Formula  Space group  System  Method  Remark  Bulk modulus [GPa]
NiCo2Cd3  P4/mmm  -  PET-OMat-S (machine-learned potential)  -  106
orthorhombic AgSe₂  Pnnm, orthorhombic  -  r2SCAN  -  57
tetragonal Ag₂Mn₃O₈Se₂Sr₄  I4/mmm, tetragonal  -  r2SCAN  -  104
orthorhombic NiP₂Zn  Cmcm, orthorhombic  -  r2SCAN  -  91
tetragonal Al₅MoRh₄  P4/mmm, tetragonal  -  PET-OMat-S (machine-learned potential)  -  183
monoclinic La₇NiPt₄  Cm, monoclinic  -  r2SCAN  -  55
tetragonal CaO₃  P4̄2₁m, tetragonal  -  r²SCAN+rVV10  -  98
ZnInGaTeS3  P1  -  r²SCAN+rVV10  -  44
orthorhombic AgCrS₄Ti  I2₁2₁2₁, orthorhombic  -  r2SCAN  -  85
monoclinic Au₅Mg  C2/m, monoclinic  -  r2SCAN  -  135
monoclinic BiPt₂  C2/m, monoclinic  -  r2SCAN  -  77
orthorhombic B₄Ni₂V  Immm, orthorhombic  -  r2SCAN  -  282
cubic Ba₃OSi  Pm3̄m, cubic  -  r²SCAN+rVV10  -  45
cubic GeH₆K₂  Fm3̄m, cubic  -  r2SCAN  -  19
orthorhombic BBe₂CN  Pmmn, orthorhombic  -  r2SCAN  -  189
orthorhombic AgTa₃  Cmmm, orthorhombic  pressurized to 8 GPa  EAM (force field)  doubtful: it relaxed to a cell whose proportions differ from the given one's by over 8%  180